Calculated properties

When tetragonal Ru<sub>2</sub>YSi<sub>2</sub> in I4/mmm, No. 139 is calculated with r²SCAN+rVV10, the formation energy is -1.0 eV per atom.
We ran r²SCAN+rVV10 on C12H8CoN2O6 in C2/c and found that its gap slope with pressure is 23.0 meV/GPa, its calculated gap slope with log volume is -0.50 eV, its calculated least direct gap slope with log volume is -0.51 eV, its log moment slope with log volume is -0.08 and its hydrostatic bulk modulus is 21.8 GPa.
When BiSc4Te2Se in P2/m is calculated with DFT (r2SCAN), the nearest neighbours (Sc–Se) is 2.73 Å, the nearest neighbours (Bi–Sc) is 2.91 Å and the nearest neighbours (Sc–Te) is 2.92 Å.
We ran DFT (r2SCAN) on trigonal AlAgBaF<sub>6</sub> in P312, No. 149 (at 3 GPa) and found that its volume is 15 Å³ per atom.